Simulation summary

DFT-r2SCAN gives MgYPd4SnPb in C2/m a shortest Pd–X distance (X in the first shell) of 2.645 Å and a maximum distance from Pd to its first-shell neighbors of 3.562 Å.

DFT-r2SCAN gives Ag$_2$MgSiS$_4$ in I-42m (remark: signs depend on the cell's orientation) an optical-phonon contribution to the Pockels tensor element r$_{41}$ of 1.23 pm/V and an optical-phonon contribution to the Pockels tensor element r$_{63}$ of 0.35 pm/V.

r²SCAN+rVV10 gives Sr$_6$Sn$_2$NSe in Fm-3m a DOS at E$_F$ of 0.62 per eV per atom.

DFT-r2SCAN predicts that ordered CuGaTe$_{0.5}$S$_{1.5}$ in C2 has a Frohlich mass (hole) of 0.56 m_e and an electron Fröhlich mass of 0.15 m_e.

r²SCAN+DMFT at 600 K with U = 7 eV and a fixed double counting predicts that Ti$_4$MnBi$_2$ in I4/mcm (u: 7.0, double counting: fixed, bands: r2scan, kelvin: 600) has a proportion of states on the magnetic ions at the poorer edge of the DMFT band gap, defined as 0 if the gap is absent or set by a broad band of 0.00 %.

DFT-r2SCAN gives MgRh3Ga2 in P-3m1 an abs(C$_Q$) for Ga of 1.66 MHz and a highest Ga NQR frequency of 0.828 MHz.

DFT-r2SCAN predicts that PtAg$_4$Au in P4/mmm has a mean ε2 over 800–2500 nm (interband only, no Drude term) of 23.

WC predicts that SrCu$_2$Ga in C2/m has a density of states within about 0.2 eV of the Fermi energy of 0.476 states/eV per atom and a mean carrier speed at the Fermi energy of 6.265 10⁵ m/s.

DFT-r2SCAN gives Zr$_2$Si in P-62m an interband part of Im ε(ω) at a photon energy of 3 eV of 15 and an interband part of Im ε(ω) at a photon energy of 5 eV of 8.2.

r²SCAN+rVV10 predicts that C2H4AgN5O5 in Cc has a shear modulus μ of 9.3 GPa, a modulus of elasticity in tension of 25.2 GPa, a transverse contraction ratio of 0.35, a mass per unit volume of 2.88 g/cm3, a bulk modulus B of 24.9 GPa and an elastic anisotropy index Aᵁ of 2.6.

DFT-HSE06 gives Ag3RhF8 in C222 a theoretical E$_{gap}$ of 0.41 eV.

DFT-HSE06 gives Ba$_3$SiTeSe$_4$ in P4/ncc a theoretical E$_{gap}$ of 2.56 eV.

DFT-r2SCAN gives Al$_2$PN in I-42d a net spin moment of 0.00 μB per atom.

r²SCAN+rVV10 gives amorphous B45N40H10C5 at 2.497 g/cm³ (remark: a learned potential made the glass) a high-frequency relative permittivity (ε$_∞$) of 4.89 and an ε$_{static}$ of 8.31.

r²SCAN with HSE06 band edges predicts that a Sb antisite on the Ag site ($\mathrm{Sb_{Ag}}$) in K$_2$AgSb$_3$O$_9$ in Pn-3 (remark: further charges may be stable) has a number of unpaired electrons (q = +2) of 0.00 and a number of unpaired electrons (q = +1) of 1.

r²SCAN+rVV10 predicts that a-AsTeSe (atomic ratio As:Te:Se = 10:30:60) (remark: a learned potential made the glass) has a harmonic vibrational heat capacity per unit mass at 100 K of 0.206 kJ/(kg K), a harmonic vibrational heat capacity per unit mass at 150 K of 0.234 kJ/(kg K), a harmonic vibrational heat capacity per unit mass at 200 K of 0.248 kJ/(kg K), a harmonic vibrational heat capacity per unit mass at 250 K of 0.254 kJ/(kg K), a harmonic vibrational heat capacity per unit mass at 300 K of 0.258 kJ/(kg K) and a harmonic vibrational heat capacity per unit mass at 400 K of 0.262 kJ/(kg K).